Simulation summary

When CeScSi-type TiGdGe is calculated with r2SCAN meta-GGA, the interband ε2 at 0.5 eV is 21, the interband ε2 at 0.75 eV is 20, the interband ε2 at 1 eV is 20, the interband ε2 at 1.25 eV is 16, the interband ε2 at 1.5 eV is 18 and the interband ε2 at 2 eV is 17.
We ran r2SCAN meta-GGA on pyrochlore Ir2In2O7 and found that its interband ε2 at 0.5 eV is 25, its interband ε2 at 0.75 eV is 10, its interband ε2 at 1 eV is 4.9, its interband ε2 at 1.25 eV is 1.2, its interband ε2 at 1.5 eV is 0.12 and its interband ε2 at 2 eV is 0.09.
When intermetallic BaIrZn2Sn in No. 123 is calculated with r2SCAN meta-GGA, the interband ε2 at 3 eV is 16 and the interband ε2 at 5 eV is 6.4.
When CeIr3B2 in P6/mmm is calculated with r2SCAN meta-GGA, the interband ε2 at 0.5 eV is 28, the interband ε2 at 0.75 eV is 21, the interband ε2 at 1 eV is 29, the interband ε2 at 1.25 eV is 33, the interband ε2 at 1.5 eV is 30 and the interband ε2 at 2 eV is 28.
When intermetallic ZnGa2Al in No. 123 is calculated with r2SCAN meta-GGA, the interband ε2 at 3 eV is 5.6 and the interband ε2 at 5 eV is 1.0.
When intermetallic ScPdZn2 in No. 63 is calculated with r2SCAN meta-GGA, the interband ε2 at 3 eV is 8.5 and the interband ε2 at 5 eV is 7.3.
We ran r2SCAN meta-GGA on calcium cobalt silicide (CaCoSi2) in No. 63 and found that its interband ε2 at 0.5 eV is 33, its interband ε2 at 0.75 eV is 20, its interband ε2 at 1 eV is 19, its interband ε2 at 1.25 eV is 25, its interband ε2 at 1.5 eV is 20 and its interband ε2 at 2 eV is 11.
When intermetallic CaMg6In6 in No. 71 is calculated with r2SCAN meta-GGA, the interband ε2 at 0.5 eV is 148, the interband ε2 at 0.75 eV is 91, the interband ε2 at 1 eV is 53, the interband ε2 at 1.25 eV is 41, the interband ε2 at 1.5 eV is 39 and the interband ε2 at 2 eV is 28.